Simulation summary

[PBEsol] Al4CuRh5 [P4/mmm], Cu(Rh)^{0} defect (next to 4 Al and 4 Cu), supercell of 40 atoms: density of states N(E) averaged over approximately EF ± 0.4 eV = 0.304 states/eV per atom
[TPSS] Sr4Ir4AlGaSi2 [I4mm] (remark: doubtful: it includes the strain energy of another functional's geometry): formation energy = -0.63 eV/atom
[r2SCAN] magnesium orthotellurate [R3] (remark: signs depend on the cell's orientation): piezoelectric coefficient d11 = 1.2 pC/N, piezoelectric coefficient d14 = -1.1 pC/N, piezoelectric coefficient d15 = 2.6 pC/N, piezoelectric coefficient d22 = 0.7 pC/N, piezoelectric coefficient d31 = -0.5 pC/N, piezoelectric coefficient d33 = 2.0 pC/N
[PBEsol with spin–orbit coupling] HfSb [P213]: (1/ρ)(dρ/dT) at room temperature = 0.35 % per K, electrical resistivity at 77 K = 3.7 micro-ohm cm, 8 nm wire resistivity at room temperature along the best of three axes = 41 micro-ohm cm, current-weighted MFP at room temperature = 9.6 nm, Drude scattering time τ at room temperature = 16 fs, Wiedemann–Franz electronic thermal conductivity at room temperature = 35 W/(m K)
[AM05] rock-salt ZrN [Fm-3m], -2.4% biaxial strain in the (111) plane, other dimensions held (remark: without LO-TO splitting): top zone-centre optical mode = 549 cm-1
[r2SCAN] GaZnAu4 [Cmc21]: 5d-projected electron count per Au site in the occupied bands = 9.7, mean energy of the filled gold 5d states measured from the Fermi level = -4.68 eV, 3d-projected electron count per Zn site in the occupied bands = 10, mean energy of the filled zinc 3d states measured from the Fermi level = -7.56 eV, 4s-projected electron count per Ga site in the occupied bands = 1.4, mean energy of the filled gallium 4s states measured from the Fermi level = -6.66 eV
[r²SCAN with HSE06 band edges] Cu2BaO2 [I41/amd], v(O) defect (remark: further charges may be stable): no. of unpaired electrons for defect charge +1 = 1, no. of unpaired electrons for defect charge 0 = 0.00
[r2SCAN] In2Sr2Ba3 [R-3m]: B0 = 19 GPa
[PET-OMAD-S (machine-learned potential)] Ga2InNAs2 [Cm]: B0 = 80 GPa
[CCSD(T) embedded in RPA+] bulk 2H-tungsten(IV) sulfide, Co(i) diffusion, 1+ charge state, unpaired electrons: 2 (remark: In earlier runs, with structures that HSE06 relaxed itself, its barrier was 0.54 eV, so r2SCAN's may not suit this or the later methods; The program warned of gap_may_close; The program warned of embedding_open_shell_cut and gap_may_close; this method missed its lab check): diffusion barrier in the (0 0 1) plane = 0.57 eV
[r2SCAN] MgNa6F8 [Fm-3m]: electric field gradient (EFG) Vzz at sodium nuclei = 0.67 ×10²¹ V/m², EFG asymmetry parameter η at the Na site = 0.62, Na quadrupolar coupling magnitude = 1.68 MHz, highest Na NQR frequency = 0.893 MHz, electric field gradient (EFG) Vzz at magnesium nuclei = 0.00 ×10²¹ V/m²
[HISS] Hg2Cd4S3Te2Se [Cm]: average volume per atom = 28.7 Å^3/atom
[r2SCAN] ZnWNbTi [P4mm]: average Bader volume per Ti atom = 10.7 Å³, average Bader volume per Nb atom = 15.6 Å³, average Bader volume per W atom = 21.0 Å³, average Bader volume per Zn atom = 17.2 Å³
[r²SCAN with spin–orbit coupling] AlEuNaH6 [F-43m]: Eu orbital magnetic moment (spin quantization axis along a) = -0.028 Bohr magnetons
[r2SCAN] Ga4YLa2 [Immm]: formation energy = -0.71 eV/atom
[r2SCAN] Ga2Ir4Sr3 [C2/m]: average Bader volume per Sr atom = 19.7 Å³, average Bader volume per Ir atom = 27.1 Å³, average Bader volume per Ga atom = 18.4 Å³
[LDA] AgSc2AsSe2 [I-4m2]: hole effective mass (harmonic mean over directions) = 0.816 m_0, modulus of rigidity (Hill average) = 6.26 GPa, Hill Young's modulus EH = 18.17 GPa, single-crystal elastic constant C11 = 80.13 GPa, single-crystal elastic constant C12 = 58.77 GPa
[r²SCAN+rVV10 with HSE06 band edges] Mg3Nb6O11(11-20) (P-3m1)/zirconium triselenide (001) (P21/m) heterojunction: barrier height for holes going from the film to the substrate = 0.421 eV, barrier height for electrons going from the substrate to the film = 0.656 eV
[HSE06] VCa2N3 [C2/c]: optical dielectric constant = 5.87, refractive index = 2.42, birefringence magnitude = 0.151, below-bandgap Fresnel reflectance = 0.173, optical polarizability = 12.4 Å³ per formula unit
[r2SCAN] SbO5As [C2/c]: electron–LO-phonon coupling constant αe = 1.73, electron polaron stabilization energy = 115 meV, electron-polaron mass m_pol = 0.61 m_0, average longitudinal optical (LO) phonon energy = 65 meV
[r²SCAN+rVV10] Bi3O2S3 [I4/mmm]: hull distance = 31 meV per atom, cohesive energy Ec = 3.66 eV/atom, D_calc = 7.63 g/cm³, heat of formation with spin-orbit effects included = -0.691 eV/atom
[r²SCAN+rVV10] C16H10Br2O3 [P-1]: mean Bader effective charge QB of C = 0.18 e, mean Bader effective charge QB of H = 0.08 e, mean Bader effective charge QB of O = -1.19 e, mean Bader effective charge QB of Br = -0.02 e
[r²SCAN+U] CoLaB5O10 [P21/c]: depth of the other spin channel's band edge below the valence band maximum = 0.18 eV, energy of the other spin channel's band edge above the conduction band minimum = 1.11 eV
[r2SCAN] Cu3Ni2La [P6/mmm]: average volume per atom = 14.7 Å^3/atom